Calculated properties

Crystal & Space group & Case & Method & Result & experiment \\
\hline
Sr₃Zn₂Ge₄ & #12 & - & r²SCAN & energy above the hull (EAH) 0.0 meV atom⁻¹; cohesive energy 3.27 eV/atom; density of states at the Fermi energy 0.19 per eV per atom; band value of the electronic specific heat coefficient 3.96 mJ/(mol K²); ρ_calc 5.14 g/cc & - \\
barium thiocyanate (Ba(SCN)₂) & #15 & - & r²SCAN & molar heat capacity at constant volume at 50 K 52.5 J/(mol K); molar heat capacity at constant volume at 100 K 86.1 J/(mol K); molar heat capacity at constant volume at 200 K 115.5 J/(mol K); molar heat capacity at constant volume at 298 K 131.6 J/(mol K); molar heat capacity at constant volume at 600 K 151.9 J/(mol K); molar heat capacity at constant volume at 1000 K 162.4 J/(mol K) & - \\
AgCo4 & I4/m & +3% biaxial strain in the (001) plane, other dimensions held & PBEsol+DMFT & electronic specific heat coefficient Cel/T 141.15 mJ/(mol K²) & - \\
AgCd₂InS₄ & #121 & - & r2SCAN+rVV10 & molar heat capacity at constant volume at 50 K 72.8 J/(mol K); molar heat capacity at constant volume at 100 K 120.8 J/(mol K); molar heat capacity at constant volume at 200 K 169.6 J/(mol K); molar heat capacity at constant volume at 298 K 184.8 J/(mol K); molar heat capacity at constant volume at 600 K 195.2 J/(mol K); molar heat capacity at constant volume at 1000 K 198.4 J/(mol K) & - \\
LaYNi₂P₂ & #164 & - & r²SCAN & energy above the hull (EAH) 3 meV atom⁻¹; cohesive energy 5.32 eV/atom; density of states at the Fermi energy 0.45 per eV per atom; band value of the electronic specific heat coefficient 6.36 mJ/(mol K²); ρ_calc 6.29 g/cc & - \\
WMo₂O₆ & #136 & - & PBEsol+DMFT & electronic specific heat coefficient Cel/T 11.160 mJ/(mol K²) & - \\
ordered Cr₃Sn₀.₂₅Si₀.₇₅ & #202 & - & PBEsol+DMFT & electronic specific heat coefficient Cel/T 5.912 mJ/(mol K²) & - \\
Sr₃Ga₂P₄ & #15 & - & r²SCAN & molar heat capacity at constant volume at 50 K 63.9 J/(mol K); molar heat capacity at constant volume at 100 K 134.1 J/(mol K); molar heat capacity at constant volume at 200 K 190.8 J/(mol K); molar heat capacity at constant volume at 298 K 207.9 J/(mol K); molar heat capacity at constant volume at 600 K 220.5 J/(mol K); molar heat capacity at constant volume at 1000 K 223.2 J/(mol K) & - \\
trifluorosulfonium tetrafluoroborate ((SF₃)(BF₄)) & #146 & - & a learned potential, harmonic, on a structure that the potential relaxed and DFT didn't & MLIP ratio of the top to the bottom of the first phonon gap (1 if gapless) 1.8; zero-point energy from a machine-learned potential 81.1 meV atom⁻¹; S_vib (298 K, MLIP) 224.1 J/(mol K) & - \\
La₂Zn₃Sn & #69 & - & r²SCAN & energy above the hull (EAH) 30 meV atom⁻¹; cohesive energy 3.15 eV/atom; density of states at the Fermi energy 0.55 per eV per atom; band value of the electronic specific heat coefficient 7.74 mJ/(mol K²); ρ_calc 6.65 g/cc; formation energy per atom including spin-orbit coupling -0.559 eV/atom & - \\
HfV3N4 & Pmm2 & - & PBEsol+DMFT & electronic specific heat coefficient Cel/T 18.584 mJ/(mol K²) & - \\
LaY2Pd2Al7 & R-3m & - & r²SCAN & energy above the hull (EAH) 0.0 meV atom⁻¹; cohesive energy 4.54 eV/atom; density of states at the Fermi energy 0.44 per eV per atom; band value of the electronic specific heat coefficient 12.6 mJ/(mol K²); ρ_calc 5.13 g/cc & - \\
ZrRhGe & #62 & - & r²SCAN & energy above the hull (EAH) 0.0 meV atom⁻¹; cohesive energy 6.01 eV/atom; density of states at the Fermi energy 0.62 per eV per atom; band value of the electronic specific heat coefficient 4.35 mJ/(mol K²); ρ_calc 8.84 g/cc & - \\
Sr₅Cu & #8 & - & r²SCAN & energy above the hull (EAH) 69 meV atom⁻¹; cohesive energy 2.10 eV/atom; density of states at the Fermi energy 0.63 per eV per atom; band value of the electronic specific heat coefficient 8.94 mJ/(mol K²); ρ_calc 2.93 g/cc & - \\
thorium(IV) nitride (Th₃N₄) & #166 & - & r²SCAN & molar heat capacity at constant volume at 50 K 39.9 J/(mol K); molar heat capacity at constant volume at 100 K 79.1 J/(mol K); molar heat capacity at constant volume at 200 K 125.3 J/(mol K); molar heat capacity at constant volume at 298 K 147.0 J/(mol K); molar heat capacity at constant volume at 600 K 166.6 J/(mol K); molar heat capacity at constant volume at 1000 K 171.5 J/(mol K) & heat capacity 155.9 J/(mol K) (298 K) \\
NbMo & Cmmm & - & PET-OMAD-S (machine-learned potential) & lowest Γ-point phonon frequency excluding acoustic modes (imaginary reported as negative) 173.9 cm^-1; coefficient of linear expansion at 300 K averaged over the three principal axes 6.007 ×10⁻⁶ K⁻¹; Grüneisen γ(300 K) 1.528; constant-pressure heat capacity at 300 K 47.24 J/(mol K); third-law entropy at 298.15 K 61.44 J/(mol K) & - \\